Cs4Fe4O7F2 (P-3) | PBE | unit cell volume: 372.5 Å³ | number of formula units Z: 1
CdCs2Ge3Se8 (P212121) | vdW-DF2 | unit cell volume (Z = 4): 1971 Å³
sulvanite VCu3S4 (P-43m) | r2SCAN | unit cell volume (Z = 1): 155.4 Å³
La3Si4 (Immm) | r2SCAN | unit cell volume: 335.7 Å³ | number of formula units Z: 2 | volume per atom: 23.98 Å³
kyanite (Al2SiO5) (P-1) | MACE-MPA-0 (machine-learned potential) | unit cell volume (Z = 4): 304.5 Å³
GaHg2BC2 (P-6m2) | PBEsol | unit cell volume (6 atoms): 91.36 Å³ | volume per atom: 15.23 Å³
GaAg2Ca8 (Cm) | r2SCAN | unit cell volume: 750.2 Å³ | number of atoms in the cell: 22
CuRh2Mg3 (P-3m1) | r2SCAN+rVV10 | unit cell volume (6 atoms): 87.30 Å³ | volume per atom: 14.55 Å³
MoNi (P-6m2) | PBEsol | unit cell volume: 25.92 Å³ | number of atoms in the cell: 2
ZrI2 (C2/m) | r2SCAN+D3 | unit cell volume: 958.2 Å³ | number of formula units Z: 10 | volume per atom: 31.94 Å³
VNb2Se9 (P21/m) | r2SCAN+rVV10 | unit cell volume (24 atoms): 513.8 Å³
FeBiO3 (R3m) | SevenNet-0 (machine-learned potential) | unit cell volume (hexagonal axes): 203.1 Å³ | number of formula units Z: 3
Zn3Al2Se6 (C2) | r2SCAN+rVV10 | unit cell volume: 511.3 Å³ | number of formula units Z: 2
Pt6Rh2CoSc3 (C2/m) | PET-OMat-S (machine-learned potential) | unit cell volume (24 atoms): 373.4 Å³
AlGaInN3 (P3m1) | PET-MAD-S 1.6 (machine-learned potential) | unit cell volume: 148.6 Å³ | number of atoms in the cell: 12
Co2NiCl5Br (Cm) | vdW-DF2 | unit cell volume: 421.7 Å³ | number of formula units Z: 2
Al3Sc4FeO12 (P-6m2) | HSE06 | unit cell volume: 211.0 Å³ | number of formula units Z: 1
RuO2 (Pa-3) | MACE-MPA-0 (machine-learned potential) | unit cell volume: 120.3 Å³ | number of formula units Z: 4
V2SrBaS6 (P-6m2) | PBE | unit cell volume: 218.0 Å³ | number of formula units Z: 1 | volume per atom: 21.80 Å³
GaIn2PAs2 (Imm2) | PBEsol | unit cell volume: 303.4 Å³ | number of formula units Z: 2
Tl4CsBr5 (C2/m) | PBE | unit cell volume (Z = 2): 819.8 Å³
Al4P3As (Amm2) | PBEsol | unit cell volume: 336.5 Å³ | number of atoms in the cell: 16
Cs3RbNa2Sb2 (P3m1) | HSE06 | unit cell volume: 362.4 Å³ | number of formula units Z: 1
L12 GaNi3 | r2SCAN+rVV10 | unit cell volume: 43.88 Å³ | number of atoms in the cell: 4